With DFT (r2SCAN), we obtain for gadolinium orthoborate (C2/c) a cell volume of 679.2 Å³, a number of formula units Z of 12 and a volume per atom of 11.32 Å³.
With PET-OMat-S (machine-learned potential), we obtain for TaNbCN (Pmm2) a unit cell volume (8 atoms) of 90.60 Å³ and a volume per atom of 11.32 Å³.
Calculations on AgAuInAlTe4 (C2) with hybrid DFT (HSE06) yield a cell volume (Z = 2) of 511.9 Å³.
With DFT (PBEsol), we obtain for ZrSi5Ge6 (C2) a unit-cell volume (24 atoms) of 540.2 Å³.
With DFT (r2SCAN), we obtain for Hf7N8 (hafnium nitride) (P-1) a conventional cell volume of 182.4 Å³ and a number of atoms in the cell of 15.
Calculations on Zr3Ni6Ga2 intermetallic (Im-3m) with DFT (r2SCAN) yield a unit cell volume of 620.8 Å³, a number of atoms in the cell of 44 and a volume per atom of 14.11 Å³.
Calculations on In2Al2AsSb3 (Pmm2) with DFT (r2SCAN) yield a unit cell volume of 243.3 Å³ and a number of atoms in the cell of 8.
With DFT (r2SCAN), we obtain for InGa2N3 (indium gallium nitride) (Imm2) a unit-cell volume (12 atoms) of 151.7 Å³.